Within r2SCAN+rVV10, Si0.65Sr0.21Al0.14O0.86N0.573 glass (remark: a learned potential made the glass) is found to have a high-frequency relative permittivity (ε_∞) of 3.04 and a static permittivity ε_s of 8.64. Within r2SCAN+rVV10, amorphous Ta66Bi14La12Zr8 oxide (remark: a learned potential made the glass) is found to have a high-frequency relative permittivity (ε_∞) of 4.44 and a static permittivity ε_s of 23.5.